Computed values

Ba2 La1 S4 Sr1 (P2/m)
functional: r2SCAN+rVV10
DOS-weighted average of E − EF over occupied S 3p states: -4.02 eV

Bi5 La2 Mg1 (Cmmm)
functional: r2SCAN+rVV10
DOS-weighted average of E − EF over occupied Bi 6p states: -2.61 eV

GaTa4Se8 (F-43m)
functional: r2SCAN
DOS-weighted average of E − EF over occupied Se 4p states: -4.09 eV

Br12 Cs3 Pu4 (Im-3)
functional: r2SCAN+U
DOS-weighted average of E − EF over occupied Br 4p states: -4.69 eV